Computed values

According to r²SCAN, Ag1 Zn7 (space group Fm3̄m) has an unscreened Drude plasma energy of 9.48 eV, a lowest plasmon energy ħω_pl of 11.28 eV, a localised surface plasmon Q factor (−ε1/ε2) for 633 nm light of 2.9, an absorptance averaged over the solar spectrum in the opaque limit of 11 %, a daylight transmittance of a 10 nm film of 19 % and a mean imaginary part of the interband dielectric function from 800 to 2500 nm of 52. According to r²SCAN, Co2 Ir1 Ru1 Ta2 Zn2 (space group P4̄m2) has an unscreened Drude plasma energy of 3.51 eV, a smallest principal Drude plasma energy ħω_p of 3.19 eV, a lowest plasmon energy ħω_pl of 16.25 eV, an absorptance averaged over the solar spectrum in the opaque limit of 49 %, a daylight transmittance of a 10 nm film of 20 % and an energy width ΔE of the hyperbolic window of 0.00 eV. At the r²SCAN level, As2 Ba1 Co1 Ru1 (space group I4̄m2) shows an unscreened Drude plasma energy of 3.18 eV, a smallest principal Drude plasma energy ħω_p of 2.28 eV, a lowest plasmon energy ħω_pl of 12.01 eV, an absorptance averaged over the solar spectrum in the opaque limit of 53 %, a daylight transmittance of a 10 nm film of 35 % and an energy width ΔE of the hyperbolic window of 0.00 eV. According to r2SCAN+rVV10, P1 Te1 Y2 (space group R3m) has an unscreened Drude plasma energy of 3.04 eV, a smallest principal Drude plasma energy ħω_p of 1.27 eV, a lowest plasmon energy ħω_pl of 1.02 eV, an interband absorption edge of 1.15 eV, a spectral width of the transmission window above the plasmon of 0.13 eV and an absorptance averaged over the solar spectrum in the opaque limit of 64 %.